Computed values

[r2SCAN+U] AgFe(SeO3)2 in Pna2_1: largest sphere-integrated spin magnetisation = 4.01 μ_B, mean spin-splitting energy over the uppermost 1 eV of the occupied bands = 0.006 eV, mean spin-splitting energy over the first 1 eV of the unoccupied bands = 0.002 eV, energy change from the most favourable altermagnetic order to the most favourable competing order = 3.7 meV per magnetic atom
[r2SCAN+rVV10] Pr2O3(0001) (P-3m1)/CuInS2(101) (I-42d) interface: W_sep = 0.793 J m-2, shortest film–substrate distance = 2.11 Å, interfacial dipole = -0.875 eV
[HSE06+D3] antifluorite Li2S in Fm-3m: calculated direct gap E_g^dir = 5.84 eV
[r2SCAN + SOC] Ra2InSbO6 in Fm-3m: spin-orbit split-off energy = 0.018 eV, spin splitting ΔE_VB = 0.00 meV, linear spin-splitting coefficient for holes = 0.00 eV Å, conduction-band spin splitting Δ_c = 0.00 meV, spin-splitting parameter α of the conduction band = 0.00 eV Å
[r2SCAN+rVV10] CdIn4P4S in R3m: stiffness matrix element C11 = 117 GPa, stiffness matrix element C12 = 48.1 GPa, stiffness matrix element C13 = 41.2 GPa, stiffness matrix element C33 = 124 GPa, stiffness matrix element C44 = 25.3 GPa, stiffness matrix element C14 = -10.4 GPa
[DFT (r2SCAN)] Zn15TcO16 in Cm: calculated band gap = 0.06 eV
[AM05] (100)-oriented LaFe2PN surface in Cmcm, slab thickness = 7.5 Å: calculated band gap = 0.00 eV
[DFT (r2SCAN)] InGeO3 in P-31m: average electron effective mass = 0.25 m_e